Simulation summary

Crystal  Space group  System  Theory  Result
SnGe<sub>2</sub>Te<sub>3</sub>  Immm  119Sn Mössbauer spectroscopy  r2SCAN+rVV10  isomer shift at Sn nuclei (CaSnO<sub>3</sub> or SnO<sub>2</sub> standard) 3.38 mm/s; Mössbauer quadrupole splitting of tin 0.26 mm/s; electric field gradient V<sub>zz</sub> at Sn -3.08 ×10²¹ V/m²
C<sub>9</sub>H<sub>13</sub>N<sub>3</sub>OSSn  P2<sub>1</sub>  119Sn Mössbauer spectroscopy  r2SCAN+rVV10  isomer shift at Sn nuclei (CaSnO<sub>3</sub> or SnO<sub>2</sub> standard) 1.40 mm/s; Mössbauer quadrupole splitting of tin -3.98 mm/s; electric field gradient V<sub>zz</sub> at Sn 48.0 ×10²¹ V/m²; Sn quadrupolar asymmetry parameter η<sub>Q</sub> 0.04